Simulation summary

GeSi₂N₄ (No. 160) was studied in TPSS, where its unit cell volume (hexagonal axes) equals 372.4 Å³ and its number of formula units Z equals 6.
Dy₅Pd₂Al (No. 140) was studied in DFT-r2SCAN, where its unit cell volume equals 800.0 Å³ and its number of formula units Z equals 4.
Within MACE-MPA-0 (machine-learned potential), Rh2AlSi2 (P-3m1) is found to have a unit cell volume (5 atoms) of 74.00 Å³.
Gd₃Na₂InS₆ (No. 12) was studied in DFT-r2SCAN, where its unit cell volume (Z = 2) equals 589.6 Å³ and its volume per atom equals 24.57 Å³.
Ca₂Zn₃Si (No. 166) was studied in DFT-PBEsol, where its unit cell volume (hexagonal axes) equals 333.9 Å³ and its number of formula units Z equals 3.
Within PET-OMAD-S (machine-learned potential), Ca2Pb (Fm-3m) is found to have a unit cell volume of 426.5 Å³, a number of atoms in the cell of 12 and a volume per atom of 35.54 Å³.
Within DFT-r2SCAN, Cu4P4As3N5 (P1) is found to have a unit cell volume of 218.8 Å³, a number of formula units Z of 1 and a volume per atom of 13.68 Å³.
NbSn₂PtTe₈ (No. 156) was studied in rev-vdW-DF2, where its unit cell volume equals 344.2 Å³, its number of atoms in the cell equals 12 and its volume per atom equals 28.68 Å³.
HfTe (No. 187) was studied in DFT-r2SCAN, where its unit cell volume equals 46.88 Å³, its number of formula units Z equals 1 and its volume per atom equals 23.44 Å³.
Within DFT-r2SCAN, Cd4SiS6 (Cc) is found to have a unit cell volume of 1029 Å³ and a number of formula units Z of 4.
RhGaBr₆ (No. 5) was studied in rVV10, where its unit cell volume (Z = 2) equals 439.3 Å³.
Fe₃Co₄Mn₅ (No. 47) was studied in MACE-MPA-0 (machine-learned potential), where its unit cell volume (12 atoms) equals 131.7 Å³.
Within DFT-PBEsol, AgMg (R-3m) is found to have a unit cell volume (hexagonal axes) of 108.5 Å³ and a number of atoms in the cell of 6.
Within DFT (LDA), orthorhombic silicon disulfide (remark: doubtful: it relaxed to a cell whose proportions differ from the given one's by over 8%) is found to have a unit cell volume (Z = 4) of 271.9 Å³.
Ti₅TaC₆ (No. 12) was studied in DFT-r2SCAN, where its unit cell volume (24 atoms) equals 247.4 Å³.
Within DFT-HSE06, KClF6 (R-3) is found to have a unit cell volume (hexagonal axes, 24 atoms) of 357.8 Å³.
ZnGa2 (Fm-3m) was studied in optB88-vdW, where its unit cell volume equals 229.2 Å³, its number of formula units Z equals 4 and its volume per atom equals 19.10 Å³.
Within DFT-r2SCAN, Li5AmO6 (C2/m) is found to have a unit cell volume (24 atoms) of 224.6 Å³.
Sc₁₅HfW₁₆N₄₈ (No. 1) was studied in DFT-r2SCAN, where its unit cell volume (Z = 1) equals 927.2 Å³.
γ-lithium iron(III) oxide was studied in DFT-PBE (remark: not the ground state), where its unit cell volume equals 136.5 Å³ and its number of atoms in the cell equals 16.
Within PBEsol+D3(BJ), AlAsGeSe (No. 156) is found to have a unit cell volume (Z = 1) of 91.67 Å³.
AuIn₂Sn (No. 187) was studied in DFT-PBEsol, where its unit cell volume equals 94.86 Å³ and its number of atoms in the cell equals 4.
ZrMoP₂ (No. 187) was studied in DFT-PBEsol, where its unit cell volume equals 63.54 Å³ and its number of formula units Z equals 1.
Within DFT-PBEsol, ScAu8Ag2 (C2/m) is found to have a unit cell volume of 375.6 Å³ and a number of formula units Z of 2.